Compound; Theory; Remark; ε_s
glassy Si0.65Ge0.26P0.09O2.04; DFT (r2SCAN); a learned potential made the glass; 4.291